{"compound": "Cl6IrK3", "space_group": "P-31c, #163", "method": "r2SCAN meta-GGA", "total magnetic moment [μB per formula unit]": 0.00}
{"compound": "Fe7Pd5Pt2", "space_group": "P4/mmm, #123", "method": "r2SCAN meta-GGA", "remark": "another spin order may be lower", "total magnetic moment per formula unit [μB]": 24.23}
{"compound": "Co4Pt23", "space_group": "P-31m, #162", "method": "r2SCAN meta-GGA", "remark": "the magnetic order is undecided", "total magnetic moment per formula unit [μB]": 0.00}
{"compound": "SmRh2", "space_group": "Fd-3m", "method": "DFT (PBE)", "remark": "4f moments left out", "magnetic moment [μB/formula unit]": 0.00}
{"compound": "scheelite-type HfSiO4", "space_group": "I41/a", "method": "DFT (PBE)", "magnetic moment [μB per formula unit]": 0.00}
{"compound": "KNO", "space_group": "C2/m, #12", "method": "r2SCANh", "magnetic moment [μB per formula unit]": 0.00}
{"compound": "Ru2TiIn", "space_group": "Fm-3m", "method": "r2SCAN meta-GGA", "total magnetic moment [μB per formula unit]": 0.00}
{"compound": "MgZr4Co5", "space_group": "P4/mmm", "method": "MS1", "remark": "doubtful", "total spin moment [μB/formula unit]": 4.48}
{"compound": "Fe7IrO12", "space_group": "C2/m, #12", "method": "PBE+U", "remark": "another spin order may be lower", "total magnetic moment [μB per formula unit]": 31.0}
{"compound": "CoIr4Zn", "space_group": "P4/mmm, #123", "method": "rVV10", "remark": "another spin order may be lower", "magnetic moment per formula unit [μB]": 1.34}
{"compound": "NiO6Sm2Zn", "space_group": "C2/m, #12", "method": "DFT (PBEsol)", "remark": "another spin order may be lower", "net moment per formula unit [μB]": 10.0}
{"compound": "Fe2PdPt", "space_group": "Pmmm, #47", "method": "AM05", "remark": "another spin order may be lower", "magnetic moment per formula unit [μB]": 6.52}
{"compound": "Mg2Se5Zn3", "space_group": "I-4m2, #119", "method": "r2SCAN+rVV10", "net magnetic moment [μB per formula unit]": 0.00}
{"compound": "cesium selenide (Cs2Se)", "space_group": "P4_2/mnm, #136", "method": "r2SCAN meta-GGA", "magnetic moment [μB per formula unit]": 0.00}
{"compound": "BaGaGd", "space_group": "Pnma, #62", "method": "PBE+U", "net magnetic moment [μB per formula unit]": 0.00}
{"compound": "Mn3Fe3Pd2Ni4", "space_group": "P2/m", "method": "r2SCAN meta-GGA", "remark": "another spin order may be lower", "total magnetic moment [μB per formula unit]": 23.59}
{"compound": "MnRh2Zr", "space_group": "Fm-3m, #225", "method": "HSE06 hybrid DFT", "magnetic moment [μB per formula unit]": 5.03}
{"compound": "CdGaPS", "space_group": "R3m, #160", "method": "r2SCANh", "total spin moment [μB per formula unit]": 0.00}
{"compound": "Cu3In3Se4Br4", "space_group": "P-4", "method": "r2SCAN+rVV10", "magnetic moment [μB per formula unit]": 0.00}
{"compound": "CuTh2", "space_group": "I4/mcm, #140", "method": "r2SCAN meta-GGA", "magnetic moment [μB per formula unit]": 0.00}
{"compound": "Bi2O12SbSc3", "space_group": "P-1, #2", "method": "r2SCAN+rVV10", "net moment [μB/formula unit]": 0.00}
{"compound": "BiO2W", "space_group": "P2/c, #13", "method": "r2SCAN meta-GGA", "remark": "the magnetic order is undecided", "net moment per formula unit [μB]": 0.00}
{"compound": "Mg3Sb4Sr3", "space_group": "I-43d, #220", "method": "r2SCAN meta-GGA", "magnetic moment per formula unit [μB]": 0.00}
{"compound": "O6RuSr2Ta", "space_group": "P2_1/c, #14", "method": "r2SCAN meta-GGA", "total magnetic moment [μB per formula unit]": 1.0}